Simulation summary

| formula | space group | method | result |
|---|---|---|---|
| Y2BeMoO7 | Cm | r²SCAN | conventional cell volume (Z = 2) 300.7 Å³ |
| alpha-quartz GeO2 | P3121 | rigid-ion Morse (force field) | conventional cell volume 149.6 Å³; number of atoms in the cell 9 |
| RhPtGe | F-43m | r²SCAN | conventional cell volume (Z = 4) 190.5 Å³ |
| GaAl4P4As | R3m | GGA-PBEsol | conventional cell volume (hexagonal axes, 30 atoms) 626.1 Å³ |
| Si2C | I41/amd | r2SCAN-L | conventional cell volume 157.2 Å³; number of formula units Z 4 |
| zinc blende InBi | - | PET-MAD-S 1.6 (machine-learned potential) | conventional cell volume (8 atoms) 307.2 Å³ |
| HfGe2TiO8 | Imm2 | r²SCAN | conventional cell volume 250.3 Å³; number of formula units Z 2 |
| Na2TeO4 | Pbcn | r²SCAN | conventional cell volume (Z = 4) 363.4 Å³ |
| CaAg4Zn8 | I4/mmm | r²SCAN | conventional cell volume (26 atoms) 439.7 Å³ |
| wurtzite AlSb | P63mc | CHGNet 0.3.0 (machine-learned potential) | conventional cell volume (4 atoms) 119.9 Å³ |
| Cu2WO4 | C2/c | r²SCAN | conventional cell volume 342.4 Å³; number of atoms in the cell 28; volume per atom 12.23 Å³ |
| Sc2AlC2 | I4/mmm | r²SCAN | conventional cell volume 137.6 Å³; number of formula units Z 2 |